Computed values

| crystal | symmetry | method | result |
|---|---|---|---|
| rhombohedral Ba2GdBiO6 | R-3, #148 | DFT (r2SCAN) | volume of the unit cell (hexagonal axes) 485.1 Å³; number of atoms in the cell 30 |
| orthorhombic KNaMgSiS4 | I222, #23 | DFT (r2SCAN) | volume of the unit cell 351.9 Å³; number of atoms in the cell 16 |